Simulation summary

r²SCAN run on In6WO12 [R-3] finished: unit cell volume (hexagonal axes) = 702.2 Å³, number of atoms in the cell = 57
r2SCAN+D3 run on Br (bromine) [Cmcm] finished: unit cell volume (16 atoms) = 505.8 Å³, volume per atom = 31.61 Å³
PBEsol run on HfTiCSi [R3m] finished: unit cell volume (hexagonal axes, Z = 3) = 168.3 Å³, volume per atom = 14.02 Å³
r²SCAN run on ordered Hg₀.₂Zn₀.₈Te [R3m] finished: unit cell volume (hexagonal axes, 30 atoms) = 896.2 Å³, volume per atom = 29.87 Å³